Computed values

When tetragonal ScCo$_2$NiB (P4/mmm) is calculated with r²SCAN, the single-crystal elastic constant C11 is 352 GPa, the single-crystal elastic constant C12 is 55.9 GPa, the single-crystal elastic constant C13 is 53.3 GPa, the single-crystal elastic constant C33 is 335 GPa, the single-crystal elastic constant C44 is 60.3 GPa and the single-crystal elastic constant C66 is 64.0 GPa. When triclinic C$_{10}$H$_{10}$N$_2$O$_8$S$_2$Zn (P$\bar{1}$) is calculated with r2SCAN+rVV10, the single-crystal elastic constant C24 is -5.7 GPa, the single-crystal elastic constant C25 is -1.2 GPa, the single-crystal elastic constant C26 is -20.5 GPa, the single-crystal elastic constant C34 is -2.1 GPa, the single-crystal elastic constant C35 is -0.2 GPa and the single-crystal elastic constant C36 is -2.9 GPa. When LaSeF (P63/mmc) is calculated with r²SCAN, the single-crystal elastic constant C11 is 165 GPa, the single-crystal elastic constant C12 is 81.3 GPa, the single-crystal elastic constant C13 is 44.4 GPa, the single-crystal elastic constant C33 is 119 GPa and the single-crystal elastic constant C44 is 45.8 GPa. When tetragonal Y$_4$ScSb$_5$ (I4/m) is calculated with r2SCAN+rVV10, the single-crystal elastic constant C11 is 145 GPa, the single-crystal elastic constant C12 is 35.2 GPa, the single-crystal elastic constant C13 is 19.6 GPa, the single-crystal elastic constant C33 is 159 GPa, the single-crystal elastic constant C44 is 27.4 GPa and the single-crystal elastic constant C66 is 42.9 GPa. When tetragonal ZrNi$_2$Si$_3$ (I4/mmm) is calculated with r²SCAN, the single-crystal elastic constant C11 is 296 GPa, the single-crystal elastic constant C12 is 79.5 GPa, the single-crystal elastic constant C13 is 118 GPa, the single-crystal elastic constant C33 is 348 GPa, the single-crystal elastic constant C44 is 119 GPa and the single-crystal elastic constant C66 is 82.7 GPa.